First-principles data

When Pb₂HgSe₂Cl₂ (C2/m, monoclinic) is calculated with SevenNet-l3i5 (machine-learned potential), the formation energy is -0.7 eV/atom. When the (112) face of Ti₆Ga₂N (P4/mmm, tetragonal) is calculated with r2SCAN, the work function is 4.4 eV. We ran r²SCAN + spin-orbit coupling on HgSnS (P3m1, trigonal) (remark: The undoped crystal's own electrons and holes change the coefficient by 10 μV/K or more up to 10¹⁹ per cm³ at 600 K and up to 10¹⁹ at 900 K, and the second set's often at heavier doping and lower temperature too. Those values, of which some even have their sign reversed, hang on the gap, and on giving electrons and holes the same relaxation time. r2SCAN usually makes a gap too narrow. HSE06 gives these bands a gap of 0.62 eV) and found that its undoped conductivity over relaxation time (a, 300 K) is 0.00081 ×10¹⁸ per Ω m s, its undoped conductivity over relaxation time (a, 600 K) is 0.14 ×10¹⁸ per Ω m s, its undoped conductivity over relaxation time (a, 900 K) is 0.96 ×10¹⁸ per Ω m s, its undoped conductivity over relaxation time (c, 300 K) is 0.0022 ×10¹⁸ per Ω m s, its undoped conductivity over relaxation time (c, 600 K) is 0.34 ×10¹⁸ per Ω m s and its undoped conductivity over relaxation time (c, 900 K) is 2.3 ×10¹⁸ per Ω m s. We ran r²SCAN+rVV10 shifted to the HSE06 gap on C₁₈H₁₂N₆O₄Zn (C2, monoclinic) and found that its refractive index at long wavelengths is 1.79, its electronic permittivity is 3.19, its refractive index at 589 nm is 1.84, its birefringence at long wavelengths is 0.369, its birefringence at 589 nm is 0.417 and its Abbe number is 21. When Ru₂Ni (I4/mmm, tetragonal) is calculated with r2SCAN, the formation energy is 0.2 eV/atom. We ran r2SCAN on ScAs (P6₃/mmc, hexagonal) and found that its colour CIELAB (L*) is 69, its colour CIELAB (a*) is 0.00, its colour CIELAB (b*) is -1 and its colour CIELAB (C*) is 1. When non-crystalline Si₃₁Zn₃.₄O₆₅.₅ is calculated with r²SCAN+rVV10 (remark: a learned potential made the glass), the density is 2.373 g/cm³, the Young's modulus is 55.793 GPa, the mean coordination of the cations is 3.932, the mean bond length is 1.645 Å and the formation energy is -2.859 eV/atom. We ran HSE06 on Hg₄BeIn₂Te₈ (I4̄m2, tetragonal) and found that its calculated least direct gap is 1.15 eV.